formula & symmetry & theory & result \\
\hline
In4TeSeS2 & P3m1 & PET-OMat-S+D3(BJ) (machine-learned potential) & unit cell volume 467.9 Å³; number of atoms in the cell 16 \\
Mo3CrC3 & Amm2 & r2SCAN & unit cell volume (Z = 2) 153.9 Å³ \\
CaVCrO4 & Imma & PET-OMat-S (machine-learned potential) & unit cell volume (28 atoms) 349.3 Å³; volume per atom 12.47 Å³ \\
SiO2 & C2221 & MACE-MPA-0+D3(BJ) (machine-learned potential) & unit cell volume 354.5 Å³; number of formula units Z 8 \\
Ti5Rh4In & P4/mmm & r2SCAN & unit cell volume (10 atoms) 157.1 Å³ \\
MgCu2-type BaPd2 & - & PBE & unit cell volume 527.5 Å³; number of formula units Z 8; volume per atom 21.98 Å³ \\
Li2MnTa3O8 & R3m & PBEsol & unit cell volume (hexagonal axes) 474.8 Å³; number of atoms in the cell 42; volume per atom 11.30 Å³ \\
BeZn2S2Te & Imm2 & PBEsol & unit cell volume (Z = 2) 240.9 Å³ \\
ScInN2 & C2/m & r²SCAN+D3(BJ) & unit cell volume 190.2 Å³; number of formula units Z 4; volume per atom 11.89 Å³ \\
CuBr-IV & P4/nmm & r²SCAN+D3(BJ) & unit cell volume (4 atoms) 84.69 Å³ \\
Sr2InTaO6 & Fm-3m & r2SCAN & unit cell volume 546.0 Å³; number of formula units Z 4 \\
Hf2AlC & R3m & HSE12 & unit cell volume (hexagonal axes) 199.3 Å³; number of atoms in the cell 12 \\
MoSi3C4 & P3m1 & PBE & unit cell volume 90.14 Å³; number of atoms in the cell 8; volume per atom 11.27 Å³ \\
Ru8Al4Ge3Si3 & P4mm & r2SCAN & unit cell volume 248.4 Å³; number of formula units Z 1 \\
VTe & Cmcm & MACE-MPA-0 (machine-learned potential) & unit cell volume (Z = 4) 175.8 Å³ \\
MoAu & Pmmn & LDA & unit cell volume 63.94 Å³; number of formula units Z 2; volume per atom 15.98 Å³ \\
Ni6O7 & P1 & HSE06 & unit cell volume 123.4 Å³; number of atoms in the cell 13; volume per atom 9.490 Å³ \\
Zn4N2ICl & Pmn21 & r²SCAN+rVV10 & unit cell volume 292.0 Å³; number of atoms in the cell 16 \\
BaGa2Si2O8 & C2/c & B3LYP & unit cell volume 1580 Å³; number of atoms in the cell 104 \\
KI2O5F & Pc & r²SCAN+rVV10 & unit cell volume (18 atoms) 324.0 Å³; volume per atom 18.00 Å³ \\
spinel MgTi2O4 & - & PBE+D2 & unit cell volume (56 atoms) 606.0 Å³ \\
SbF3 & Ama2 & vdW-DF-cx & unit cell volume (16 atoms) 262.9 Å³ \\
HfVGe & P4/nmm & PBEsol & unit cell volume 96.38 Å³; number of atoms in the cell 6 \\
Sc12TiIn3 & P4/mmm & r2SCAN & unit cell volume (16 atoms) 370.2 Å³ \\